DFT results

With r²SCAN with HSE06's shift, we obtain for amorphous Ga70Zn30 oxide (remark: a learned potential made the glass) a n (λ = 633 nm) of 1.916.
With HSE06 + SOC, we obtain for electrons in Ge2OF2 (space group C2/m) a S (300 K, doping 1e+18 cm⁻³) of -620 μV K⁻¹, a S (300 K, doping 1e+19 cm⁻³) of -422 μV K⁻¹, a S (300 K, doping 1e+20 cm⁻³) of -231 μV K⁻¹ and a S (300 K, doping 1e+21 cm⁻³) of -85 μV K⁻¹.